According to SevenNet-l3i5 (machine-learned potential), LaAuCu2 [Cmcm] has a unit cell volume of 313.0 Å³ and a number of formula units Z of 4.